compound	space group	functional	hull distance [meV per atom]	atomization energy per atom [eV/atom]	density of states at the Fermi level [per eV per atom]	Sommerfeld constant without mass enhancement [mJ/(mol K²)]	ρ_calc [g/cm3]
V5P2N	Pbam	DFT-r2SCAN	24	5.34	0.49	9.20	6.01